Compound  Space group  Functional  Electrons outside the atoms per formula unit
CaCs$_{4}$F$_{5}$  I4/m, No. 87  r2SCAN  0.30
YCaSb  I4/mmm, No. 139  r2SCAN+rVV10  0.21
Sc$_{8}$C$_{3}$Se$_{2}$  C2/m, No. 12  r2SCAN  0.60
Sc8Mo  I4/mmm  r2SCAN  0.45